Calculations on a-SiO₂–Li₂O–Al₂O₃ (68.4 mol% SiO₂, 23 mol% Li₂O, 8.6 mol% Al₂O₃) with r2SCAN+rVV10 (remark: a learned potential made the glass) yield a volumetric mass density of 2.364 g/cm³, a modulus of elasticity of 69.580 GPa, an average cation coordination number of 3.964, a mean bond distance of 1.782 Å and a ΔEf of -2.879 eV/atom.
With DFT-r2SCAN, we obtain for CdNbO3F in P21/m a CBM effective mass of 2.40 m₀.
With DFT-r2SCAN, we obtain for Ba2Pt4CuGa3 in P-4m2 a CIELAB lightness of 77, a CIELAB a* of 1, a b* coordinate in CIELAB colour space of 7 and a chroma (C*ab) of 7.
Calculations on monoclinic MgNiSi₃ in C2/m with DFT (LDA) yield a near-Fermi-level density of states (DOS, window half-width ≈ 0.4 eV) of 0.254 states/eV per atom.
Calculations on tellurium at the arsenic position next to a gallium-on-arsenic antisite defect (Te_As–Ga_As) in cubic GaAs with DFT-r2SCAN yield a binding energy of the complex (Ga_As⁰ + Te_As⁺ → (Ga_As-Te_As)⁺, positive if bound) of 0.14 eV, a binding energy of the complex (Ga_As⁻ + Te_As⁺ → (Ga_As-Te_As)⁰, positive if bound) of 0.37 eV and a binding energy of the complex (Ga_As²⁻ + Te_As⁺ → (Ga_As-Te_As)⁻, positive if bound) of 0.56 eV.
With DFT-r2SCAN, we obtain for tetragonal Ba₂Rh₄InSn₃ in P4̄m2 a size of the In NMR quadrupolar coupling CQ of 36.5 MHz and a highest nuclear quadrupole resonance frequency of indium of 6.08 MHz.
With DFT-r2SCAN, we obtain for cubic LaMgAuGa in F4̄3m (remark: metallic, and in good metals electrons carry most of the heat) a Pugh's ratio B/G of 3.67, a speed of longitudinal sound waves of 3.45 km/s, a speed of sound (transverse waves) of 1.54 km/s, an average elastic wave velocity vm of 1.74 km/s, a Debye temperature TD of 183 K and a minimum lattice thermal conductivity of 0.45 W/m-K.
Calculations on tetragonal Na₂SrGdF₈ in I4̄m2 with DFT-HSE06 yield a calculated VBM–CBM gap of 0.0 eV.
With DFT (LDA), we obtain for SnSi7 in P-4m2 (+0.5% biaxial strain in the (001) plane) a calculated minimum vertical band gap of 0.332 eV.
With DFT-r2SCAN, we obtain for LaAgZn11 in C2/m a real part of the relative permittivity at 633 nm of -13 and an absorptive part ε2 of the complex permittivity for 633 nm light of 34.
With r2SCAN+U, we obtain for a weberite-type Ag₂ZnFeF₇(010) slab (top layer a half layer of F, then a half layer of AgZn, a half layer of F and 2 F) a calculated Eg(surface) of 1.54 eV.
With r2SCAN+rVV10 shifted to the HSE06 gap, we obtain for monoclinic P₂Se₃ in P2₁/c a calculated absorption onset relative to the band gap of 0.18 eV, a direct absorption edge (α = 10 μm⁻¹) of 2.80 eV, a 589 nm absorption coefficient due to k-conserving transitions of 0.00 per μm and an ideal solar cell efficiency η (thickness L = 0.5 μm, direct absorption) of 8.9 %.